At the r2SCAN level, Ba$_{3}$SeTe$_{2}$ (Immm) shows a computed band-gap energy of 2.0 eV.

At the r2SCAN level, ordered PtCd$_{0.5}$Zn$_{0.5}$ (P4/mmm) shows a modulus of elasticity in shear of 62.5 GPa, a Young's modulus of elasticity of 168 GPa, a Poisson's ratio of 0.34, a D$_{calc}$ of 15.2 g/cm³, a bulk modulus B of 176 GPa and a universal anisotropy of 0.35.

According to r2SCAN, CaAg$_{2}$ (P6/mmm) has an unscreened intraband plasma energy of 5.99 eV, a lowest principal unscreened plasma frequency of 5.07 eV, a position of the lowest plasmon resonance of 3.78 eV, an extent of the optically clear region above the plasmon energy of 0.00 eV, a plasmonic quality factor −ε$_{1}$/ε$_{2}$ at 633 nm of 0.81 and an opaque-surface solar absorptance α$_{sol}$ of 27 %.

According to r2SCAN+rVV10, C$_{5}$H$_{5}$ClCuN$_{2}$O$_{3}$ (C2/c) has a 3d orbital population per Cu atom (occupied states) of 9.3, a barycentre of the filled part of the Cu 3d band referenced to the valence band edge E$_{v}$ of -2.11 eV, a 2p orbital population per C atom (occupied states) of 2.2, a barycentre of the filled part of the C 2p band referenced to the valence band edge E$_{v}$ of -5.80 eV, a 2p orbital population per O atom (occupied states) of 4.8 and a barycentre of the filled part of the O 2p band referenced to the valence band edge E$_{v}$ of -3.85 eV.

At the HSE12s level, HfZr2N3 (P-6m2) (on the lattice of HfNb2N3) shows a computed band-gap energy of 0.0 eV.

At the r2SCAN level, Ca4AuInN2 (Amm2) shows an unscreened intraband plasma energy of 2.18 eV, a lowest principal unscreened plasma frequency of 0.49 eV, a position of the lowest plasmon resonance of 5.22 eV, an opaque-surface solar absorptance α$_{sol}$ of 56 %, a visible light transmittance of a 10 nm film of 44 % and a bandwidth of hyperbolic dispersion of 0.39 eV.

According to r2SCAN, SrAg4Bi (F-43m) has an interband ε$_{2}$ at 0.5 eV of 0.00, an interband ε$_{2}$ at 0.75 eV of 0.41, an interband ε$_{2}$ at 1 eV of 13, an interband ε$_{2}$ at 1.25 eV of 40, an interband ε$_{2}$ at 1.5 eV of 38 and an interband ε$_{2}$ at 2 eV of 23.

According to r2SCAN, Ba$_{2}$Ag$_{2}$Zn (C2/m) has a bandwidth of hyperbolic dispersion of 0.00 eV and a ⟨ε$_{2}$^inter⟩ (800–2500 nm) of 37.

According to r2SCAN+rVV10, Al$_{4}$CO$_{4}$(010) [Cmc2$_{1}$] covered by Re(10-10) [P6$_{3}$/mmc] (remark: this method failed a lab check: work of separation) has a separation work of 1.89 J m⁻².

According to r2SCAN, Ba$_{5}$Pd$_{2}$Au (I4/mcm) has a visible light transmittance of a 10 nm film of 43 %, a bandwidth of hyperbolic dispersion of 0.00 eV and a ⟨ε$_{2}$^inter⟩ (800–2500 nm) of 30.

According to r2SCAN, Ca$_{2}$Co$_{3}$Au (R-3m) (ε$_{biax}$ = +1% in the (10-10) plane) has a c of 14.07 Å, a D$_{calc}$ of 7.244 g/cm³, a mean nearest-neighbour (NN) spacing of 2.711 Å, a shortest center-to-vertex distance in the Co coordination polyhedron of 2.520 Å, a distance from Co to its farthest first-shell neighbor of 3.356 Å and a (10-10) out-of-plane strain of -0.686 %.

According to PBEsol, Zn3Sn2Se2Te3 (C2/m) has a Θ$_{D}$ (elastic) of 201.1 K.

At the r2SCAN level, Ca$_{3}$TiTa$_{3}$N$_{8}$ (R-3m) shows a modulus of elasticity in shear of 139 GPa, a Young's modulus of elasticity of 336 GPa, a Poisson's ratio of 0.21, a D$_{calc}$ of 7.31 g/cm³, a bulk modulus B of 188 GPa and a universal anisotropy of 0.28.

According to r2SCAN+rVV10, Y$_{5}$ZrSb$_{6}$ (C2/m) has a main component V$_{zz}$ of the EFG tensor at Zr of 0.29 ×10²¹ V/m², an EFG asymmetry (Zr) of 0.13, an abs(C$_{Q}$) for Zr of 1.22 MHz and a Zr NQR frequency ν$_{NQR}$ (highest line) of 0.364 MHz.

According to r2SCAN, Ca$_{11}$Fe$_{2}$N$_{10}$ (Cm) has a net spin moment of 0.0 μB per atom.

According to r2SCAN, HfTiCSe (R3m) has a minimum hafnium–carbon bond distance d$_{min}$ of 2.24 Å, a minimum titanium–carbon bond distance d$_{min}$ of 2.26 Å and a minimum titanium–selenium bond distance d$_{min}$ of 2.64 Å.